DFT results

PdSi3P2 (P1); r2SCAN with spin–orbit coupling (remark: The undoped crystal's own electrons and holes change the coefficient by 10 μV/K or more up to 10¹⁸ per cm³ at 300 K, up to 10¹⁹ at 600 K and up to 10²⁰ at 900 K, and the second set's often at heavier doping and lower temperature too. Those values, of which some even have their sign reversed, hang on the gap, and on giving electrons and holes the same relaxation time. r2SCAN usually makes a gap too narrow. HSE06 gives these bands a gap of 0.35 eV); undoped Seebeck coefficient α at 300 K (scattering rate ∝ DOS) -180 μV/K; undoped Seebeck coefficient α at 600 K (scattering rate ∝ DOS) -138 μV/K; undoped Seebeck coefficient α at 900 K (scattering rate ∝ DOS) -113 μV/K
zirconium osmium silicide ZrOsSi (Pnma); r2SCAN with spin–orbit coupling (remark: The undoped crystal's own electrons and holes change the coefficient by 10 μV/K or more up to 10²⁰ per cm³ at 300 K, up to 10²¹ at 600 K and up to 10²¹ at 900 K, and the second set's often at heavier doping and lower temperature too. Those values, of which some even have their sign reversed, hang on the overlap, and on giving electrons and holes the same relaxation time. HSE06 gives these bands a gap of 0.02 eV); undoped Seebeck coefficient α at 300 K (scattering rate ∝ DOS) 12 μV/K; undoped Seebeck coefficient α at 600 K (scattering rate ∝ DOS) -3 μV/K; undoped Seebeck coefficient α at 900 K (scattering rate ∝ DOS) -20 μV/K
NiN2Se2 (C2/m); HSE06 with spin–orbit coupling; undoped Seebeck coefficient α at 300 K (scattering rate ∝ DOS) 501 μV/K; undoped Seebeck coefficient α at 600 K (scattering rate ∝ DOS) 273 μV/K; undoped Seebeck coefficient α at 900 K (scattering rate ∝ DOS) 185 μV/K
lanthanum copper silicide LaCuSi (P63/mmc); HSE06 with spin–orbit coupling; undoped Seebeck coefficient α at 600 K (scattering rate ∝ DOS) 41 μV/K; undoped Seebeck coefficient α at 900 K (scattering rate ∝ DOS) 46 μV/K
Ba3Bi2Te2S4 (R-3m); HSE06 with spin–orbit coupling; undoped Seebeck coefficient α at 300 K (scattering rate ∝ DOS) -444 μV/K; undoped Seebeck coefficient α at 600 K (scattering rate ∝ DOS) -285 μV/K; undoped Seebeck coefficient α at 900 K (scattering rate ∝ DOS) -211 μV/K
barium silicide BaSi (Cmcm); r2SCAN with spin–orbit coupling (remark: The undoped crystal's own electrons and holes change the coefficient by 10 μV/K or more up to 10²⁰ per cm³ at 300 K, up to 10²⁰ at 600 K and up to 10²¹ at 900 K, and the second set's often at heavier doping and lower temperature too. Those values, of which some even have their sign reversed, hang on the overlap, and on giving electrons and holes the same relaxation time. r2SCAN can close a real gap. HSE06 gives these bands no gap); undoped Seebeck coefficient α at 300 K (scattering rate ∝ DOS) 38 μV/K; undoped Seebeck coefficient α at 600 K (scattering rate ∝ DOS) 51 μV/K; undoped Seebeck coefficient α at 900 K (scattering rate ∝ DOS) 48 μV/K
neodymium iridium silicide NdIrSi3 (I4mm); HSE06; undoped Seebeck coefficient α at 300 K (scattering rate ∝ DOS) 10 μV/K; undoped Seebeck coefficient α at 600 K (scattering rate ∝ DOS) 15 μV/K; undoped Seebeck coefficient α at 900 K (scattering rate ∝ DOS) 18 μV/K
ordered CdTe0.25S0.75 (R3m); r2SCAN with spin–orbit coupling (remark: The undoped crystal's own electrons and holes change the coefficient by 10 μV/K or more up to 10¹⁹ per cm³ at 300 K, up to 10¹⁹ at 600 K and up to 10²⁰ at 900 K, and the second set's often at heavier doping and lower temperature too. Those values, of which some even have their sign reversed, hang on the gap, and on giving electrons and holes the same relaxation time. r2SCAN usually makes a gap too narrow. HSE06 gives these bands a gap of 0.37 eV); undoped Seebeck coefficient α at 300 K (scattering rate ∝ DOS) -82 μV/K; undoped Seebeck coefficient α at 600 K (scattering rate ∝ DOS) -86 μV/K; undoped Seebeck coefficient α at 900 K (scattering rate ∝ DOS) -86 μV/K
neodymium palladium arsenide NdPdAs (P63/mmc); r2SCAN with spin–orbit coupling (remark: The undoped crystal's own electrons and holes change the coefficient by 10 μV/K or more up to 10²⁰ per cm³ at 300 K, up to 10²¹ at 600 K and up to 10²¹ at 900 K, and the second set's often at heavier doping and lower temperature too. Those values, of which some even have their sign reversed, hang on the overlap, and on giving electrons and holes the same relaxation time. r2SCAN can close a real gap. In the DFT code and without spin-orbit coupling, HSE06 gives these bands no gap); undoped Seebeck coefficient α at 300 K (scattering rate ∝ DOS) 68 μV/K; undoped Seebeck coefficient α at 600 K (scattering rate ∝ DOS) 104 μV/K; undoped Seebeck coefficient α at 900 K (scattering rate ∝ DOS) 92 μV/K
Mg8ZnN6 (P63/mcm); r2SCAN with spin–orbit coupling; undoped Seebeck coefficient α at 900 K (scattering rate ∝ DOS) -805 μV/K
AgIn3P2Te2 (P-4m2); r2SCAN with spin–orbit coupling (remark: The undoped crystal's own electrons and holes change the coefficient by 10 μV/K or more up to 10¹⁹ per cm³ at 600 K and up to 10²⁰ at 900 K, and the second set's often at heavier doping and lower temperature too. Those values, of which some even have their sign reversed, hang on the gap, and on giving electrons and holes the same relaxation time. r2SCAN usually makes a gap too narrow. HSE06 gives these bands a gap of 0.60 eV); undoped Seebeck coefficient α at 300 K (scattering rate ∝ DOS) -403 μV/K; undoped Seebeck coefficient α at 600 K (scattering rate ∝ DOS) -184 μV/K; undoped Seebeck coefficient α at 900 K (scattering rate ∝ DOS) -116 μV/K
strontium arsenide Sr3As4 (Fdd2); HSE06 with spin–orbit coupling; undoped Seebeck coefficient α at 600 K (scattering rate ∝ DOS) -869 μV/K; undoped Seebeck coefficient α at 900 K (scattering rate ∝ DOS) -570 μV/K
Au2AsP2 (C2/m); r2SCAN with spin–orbit coupling (remark: The undoped crystal's own electrons and holes change the coefficient by 10 μV/K or more up to 10²⁰ per cm³ at 300 K, up to 10²⁰ at 600 K and up to 10²⁰ at 900 K, and the second set's often at heavier doping and lower temperature too. Those values, of which some even have their sign reversed, hang on the overlap, and on giving electrons and holes the same relaxation time. r2SCAN can close a real gap. HSE06 gives these bands no gap); undoped Seebeck coefficient α at 300 K (scattering rate ∝ DOS) -40 μV/K; undoped Seebeck coefficient α at 600 K (scattering rate ∝ DOS) -59 μV/K; undoped Seebeck coefficient α at 900 K (scattering rate ∝ DOS) -53 μV/K
copper aluminum telluride CuAlTe2 (I-42d); r2SCAN with spin–orbit coupling; undoped Seebeck coefficient α at 900 K (scattering rate ∝ DOS) 333 μV/K
barium bismuth indium oxide Ba2BiInO6 (Fm-3m); HSE06 with spin–orbit coupling; undoped Seebeck coefficient α at 600 K (scattering rate ∝ DOS) -681 μV/K; undoped Seebeck coefficient α at 900 K (scattering rate ∝ DOS) -428 μV/K
intermetallic TbCuPb (P63mc); r2SCAN with spin–orbit coupling (remark: The undoped crystal's own electrons and holes change the coefficient by 10 μV/K or more up to 10²⁰ per cm³ at 300 K, up to 10²⁰ at 600 K and up to 10²¹ at 900 K, and the second set's often at heavier doping and lower temperature too. Those values, of which some even have their sign reversed, hang on the overlap, and on giving electrons and holes the same relaxation time. r2SCAN can close a real gap. In the DFT code and without spin-orbit coupling, HSE06 gives these bands no gap); undoped Seebeck coefficient α at 300 K (scattering rate ∝ DOS) 9 μV/K; undoped Seebeck coefficient α at 600 K (scattering rate ∝ DOS) 24 μV/K; undoped Seebeck coefficient α at 900 K (scattering rate ∝ DOS) 28 μV/K
rock-salt LaSb (Fm-3m); HSE06 with spin–orbit coupling; undoped Seebeck coefficient α at 300 K (scattering rate ∝ DOS) -4 μV/K; undoped Seebeck coefficient α at 600 K (scattering rate ∝ DOS) -7 μV/K; undoped Seebeck coefficient α at 900 K (scattering rate ∝ DOS) -10 μV/K
half-Heusler YNiSb; r2SCAN with spin–orbit coupling (remark: The undoped crystal's own electrons and holes change the coefficient by 10 μV/K or more up to 10¹⁹ per cm³ at 600 K and up to 10²⁰ at 900 K, and the second set's often at heavier doping and lower temperature too. Those values hang on the gap, and on giving electrons and holes the same relaxation time. HSE06 gives these bands a gap of 0.39 eV); undoped Seebeck coefficient α at 300 K (scattering rate ∝ DOS) 552 μV/K; undoped Seebeck coefficient α at 600 K (scattering rate ∝ DOS) 270 μV/K; undoped Seebeck coefficient α at 900 K (scattering rate ∝ DOS) 169 μV/K
AgBi2Se3Cl (P21/m); r2SCAN with spin–orbit coupling (remark: The undoped crystal's own electrons and holes change the coefficient by 10 μV/K or more up to 10¹⁸ per cm³ at 600 K and up to 10¹⁹ at 900 K, and the second set's often at heavier doping and lower temperature too. Those values hang on the gap, and on giving electrons and holes the same relaxation time. r2SCAN usually makes a gap too narrow. HSE06 gives these bands a gap of 0.81 eV); undoped Seebeck coefficient α at 300 K (scattering rate ∝ DOS) -813 μV/K; undoped Seebeck coefficient α at 600 K (scattering rate ∝ DOS) -385 μV/K; undoped Seebeck coefficient α at 900 K (scattering rate ∝ DOS) -227 μV/K
barium gold nitride Ba2AuN (R-3m); HSE06 with spin–orbit coupling; undoped Seebeck coefficient α at 600 K (scattering rate ∝ DOS) -748 μV/K; undoped Seebeck coefficient α at 900 K (scattering rate ∝ DOS) -515 μV/K
Ag2GeSeS2 (Cmc21); HSE06 with spin–orbit coupling; undoped Seebeck coefficient α at 900 K (scattering rate ∝ DOS) -785 μV/K
ordered InSe0.5S0.5 (R3m); r2SCAN with spin–orbit coupling (remark: The undoped crystal's own electrons and holes change the coefficient by 10 μV/K or more up to 10¹⁸ per cm³ at 300 K, up to 10¹⁹ at 600 K and up to 10²⁰ at 900 K, and the second set's often at heavier doping and lower temperature too. Those values, of which some even have their sign reversed, hang on the gap, and on giving electrons and holes the same relaxation time. r2SCAN usually makes a gap too narrow. HSE06 gives these bands a gap of 0.49 eV); undoped Seebeck coefficient α at 300 K (scattering rate ∝ DOS) -196 μV/K; undoped Seebeck coefficient α at 600 K (scattering rate ∝ DOS) -72 μV/K; undoped Seebeck coefficient α at 900 K (scattering rate ∝ DOS) -26 μV/K
anosovite-type Ta3N5; r2SCAN with spin–orbit coupling; undoped Seebeck coefficient α at 900 K (scattering rate ∝ DOS) -407 μV/K
SrAg2GeSeS3 (P1); HSE06 with spin–orbit coupling; undoped Seebeck coefficient α at 600 K (scattering rate ∝ DOS) -606 μV/K; undoped Seebeck coefficient α at 900 K (scattering rate ∝ DOS) -351 μV/K